Calculated properties

[GW (G₀W₀@r2SCAN)] cubic yttrium platinum antimonide (YPtSb) [F-43m]: quasiparticle weight at valence top = 0.77, quasiparticle weight at conduction bottom = 0.77